DFT results

An oxygen-site vacancy in C6H4N4O3Zn (P21/c, #14) (site 4e at 0.29 0.55 0.7, in equilibrium with the phases into which the crystal would decompose) was studied in r2SCAN+rVV10 with HSE06 band edges (remark: further charges may be stable; Its formation energy is below zero at every Fermi level, so either the crystal takes up this defect in bulk, or a competing phase that would limit it isn't listed), where its formation energy (EF = Eg/2) equals -1.69 eV.